Computed values

crystal, space group, functional, saturation magnetisation μ_0M_s [T], spin polarization ratio at the Fermi level [%]
MnFeB, #62, r²SCAN, 1.89, 37